Computed values

Electrons in the conduction band of CuLa3SiSe7 (#173) was studied in r2SCAN with spin–orbit coupling, where its Seebeck coefficient at 900 K and a carrier concentration of 1e+18 cm⁻³ equals -635 uV/K, its Seebeck coefficient at 900 K and a carrier concentration of 1e+19 cm⁻³ equals -437 uV/K, its Seebeck coefficient at 900 K and a carrier concentration of 1e+20 cm⁻³ equals -240 uV/K and its Seebeck coefficient at 900 K and a carrier concentration of 1e+21 cm⁻³ equals -56 uV/K. Within r2SCAN with spin–orbit coupling, electrons in the conduction band of Ba7PdB6O18 (#148) (remark: The electrons are so heavy that they may hop rather than move in bands, which the calculation assumes) is found to have a Seebeck coefficient at 900 K and a carrier concentration of 1e+18 cm⁻³ of -774 uV/K, a Seebeck coefficient at 900 K and a carrier concentration of 1e+19 cm⁻³ of -584 uV/K, a Seebeck coefficient at 900 K and a carrier concentration of 1e+20 cm⁻³ of -385 uV/K and a Seebeck coefficient at 900 K and a carrier concentration of 1e+21 cm⁻³ of -177 uV/K. Hole carriers in ZnK3H5 (#140) was studied in HSE06 with spin–orbit coupling, where its Seebeck coefficient at 900 K and a carrier concentration of 1e+18 cm⁻³ equals 766 uV/K, its Seebeck coefficient at 900 K and a carrier concentration of 1e+19 cm⁻³ equals 568 uV/K, its Seebeck coefficient at 900 K and a carrier concentration of 1e+20 cm⁻³ equals 370 uV/K and its Seebeck coefficient at 900 K and a carrier concentration of 1e+21 cm⁻³ equals 177 uV/K. Within r2SCAN with spin–orbit coupling, electrons in the conduction band of Ti2SrO5 (#5) is found to have a Seebeck coefficient at 900 K and a carrier concentration of 1e+18 cm⁻³ of -663 uV/K, a Seebeck coefficient at 900 K and a carrier concentration of 1e+19 cm⁻³ of -465 uV/K, a Seebeck coefficient at 900 K and a carrier concentration of 1e+20 cm⁻³ of -271 uV/K and a Seebeck coefficient at 900 K and a carrier concentration of 1e+21 cm⁻³ of -105 uV/K. Within HSE06 with spin–orbit coupling, electrons in the conduction band of Sr6N2Te3 (#139) is found to have a Seebeck coefficient at 900 K and a carrier concentration of 1e+18 cm⁻³ of -641 uV/K, a Seebeck coefficient at 900 K and a carrier concentration of 1e+19 cm⁻³ of -443 uV/K, a Seebeck coefficient at 900 K and a carrier concentration of 1e+20 cm⁻³ of -248 uV/K and a Seebeck coefficient at 900 K and a carrier concentration of 1e+21 cm⁻³ of -74 uV/K. Within HSE06 with spin–orbit coupling, holes in LuAuSi (P-6m2) is found to have a Seebeck coefficient at 900 K and a carrier concentration of 1e+18 cm⁻³ of -21 uV/K, a Seebeck coefficient at 900 K and a carrier concentration of 1e+19 cm⁻³ of -20 uV/K, a Seebeck coefficient at 900 K and a carrier concentration of 1e+20 cm⁻³ of -18 uV/K and a Seebeck coefficient at 900 K and a carrier concentration of 1e+21 cm⁻³ of 13 uV/K. Hole carriers in AlTlSe2 (#140) was studied in r2SCAN with spin–orbit coupling (remark: The undoped crystal's own electrons and holes change the coefficient by 10 μV/K or more up to 10¹⁸ per cm³ at 600 K and up to 10¹⁹ at 900 K, and the second set's often at heavier doping and lower temperature too. Those values hang on the gap, and on giving electrons and holes the same relaxation time. r2SCAN usually makes a gap too narrow. HSE06 gives these bands a gap of 0.79 eV), where its Seebeck coefficient at 900 K and a carrier concentration of 1e+18 cm⁻³ equals 48 uV/K, its Seebeck coefficient at 900 K and a carrier concentration of 1e+19 cm⁻³ equals 404 uV/K, its Seebeck coefficient at 900 K and a carrier concentration of 1e+20 cm⁻³ equals 242 uV/K and its Seebeck coefficient at 900 K and a carrier concentration of 1e+21 cm⁻³ equals 76 uV/K. Within r2SCAN with spin–orbit coupling, electrons in the conduction band of ZrCa6S8 (#225) is found to have a Seebeck coefficient at 900 K and a carrier concentration of 1e+18 cm⁻³ of -716 uV/K, a Seebeck coefficient at 900 K and a carrier concentration of 1e+19 cm⁻³ of -518 uV/K, a Seebeck coefficient at 900 K and a carrier concentration of 1e+20 cm⁻³ of -322 uV/K and a Seebeck coefficient at 900 K and a carrier concentration of 1e+21 cm⁻³ of -138 uV/K.